Calculated properties

At the DFT (r2SCAN) level, Ti5In2 (No. 11) shows a magnetic moment of 0.00 μB/formula unit.
According to DFT (r2SCAN), TiMo4Ga2 (No. 2) has a magnetic moment of 0.00 μB per formula unit.
At the DFT (r2SCAN) level, CoTiO3 (R32) shows a total magnetic moment per formula unit of 0.00 μB.
At the DFT (r2SCAN) level, Ga2Al4O9 (C2/m) shows a magnetic moment per formula unit of 0.00 μB.
According to DFT (PBE), Pt3Ga (No. 140) has a magnetic moment per formula unit of 0.00 μB.
According to DFT (PBE), Cr6BC3 (Amm2) has a total magnetic moment per formula unit of 0.00 μ_B.
According to r2SCAN+rVV10, Cs2NiVS4 (C2/c) has a total spin moment of 0.00 μB/formula unit.
At the r2SCAN+rVV10 level, AlSe (P-62c) shows a net magnetic moment of 0.00 μB/formula unit.
According to DFT (PBEsol), InCrO3 (R3c) has a magnetic moment of 0.00 μB per formula unit.
At the r2SCAN+U level, Na2MnF5 (No. 83) shows a net magnetic moment of 0.00 μB per formula unit.
According to PBEsol+U, HgV2P4O14 (No. 2) has a total spin moment of 4.00 μB per formula unit.
At the r2SCAN+U level, Co6(P3O10)(P2O7)2 (No. 11) (remark: the magnetic order is undecided) shows a magnetic moment of 0.00 μB/formula unit.